Computed values

HSE06 run on strontium magnesium telluride SrMgTe2 in #166 finished: electronic permittivity = 6.39, refractive index = 2.53, birefringence = 0.015, reflectance below the gap = 0.188, electronic polarisability = 19.2 Å³ per formula unit
r2SCAN run on tantalum nickel carbide Ta5Ni2C5 in #139, (001) slab, non-spin-polarized finished: surface energy = 1.56 J/m2